DFT results

crystal	space group	theory	volume of the unit cell [Å³]	number of atoms in the cell
RbBi$_2$	Fd$\bar{3}$m	LDA	846.9	24